Computed values

Task: estimate the DFT-PBE result for Sn3Si in #115.
Answer: unit cell volume 128.5 Å³ and number of formula units Z 1

Task: estimate the DFT-r2SCAN result for Al12Li in #139.
Answer: volume of the conventional unit cell 449.8 Å³ and number of formula units Z 2

Q: What does DFT-r2SCAN give for Ca4SrBaO6 in #12?
A: The volume of the unit cell is 374.0 Å³ and the number of formula units Z is 2.

Q: What does SevenNet-0 (machine-learned potential) give for Ag2ZnSiS4 in I-4?
A: The unit-cell volume is 342.1 Å³ and the number of atoms in the cell is 16.

Q: What does DFT-PBEsol give for Hf4Sr3BaO12 in #123?
A: The cell volume V is 279.5 Å³ and the number of atoms in the cell is 20.

Q: What does DFT-PBE give for IrLa2Si2 in #9?
A: The conventional cell volume is 443.8 Å³ and the number of formula units Z is 4.

Q: What does DFT-r2SCAN give for Na2AsH in #63?
A: The cell volume (Z = 4) is 347.7 Å³.

Q: What does vdW-DF-C09 give for NbZr4C4 in #87?
A: The volume of the unit cell (18 atoms) is 248.4 Å³.

Q: What does DFT-PBEsol give for MnFe in #166 (remark: not the ground state; doubtful)?
A: The unit-cell volume (hexagonal axes) is 61.27 Å³, the number of formula units Z is 3 and the volume per atom is 10.21 Å³.

Q: What does DFT-PBEsol give for IrTiSi in #62?
A: The unit cell volume (12 atoms) is 171.5 Å³.

Task: estimate the DFT-r2SCAN result for Ga2ZnIr2Co2Cr in #99.
Answer: volume of the conventional unit cell (8 atoms) 101.0 Å³

Task: estimate the DFT (LDA) result for Ba2RuSnO6 in Fm-3m.
Answer: unit cell volume 519.0 Å³ and number of atoms in the cell 40